Crystal & Space group & Functional & Net magnetic moment [μB/formula unit] \\
\hline
C$_{10}$H$_{8}$CoN$_{2}$O$_{6}$V$_{2}$ & P$\bar{1}$ & r2SCAN+rVV10 & 0.00 \\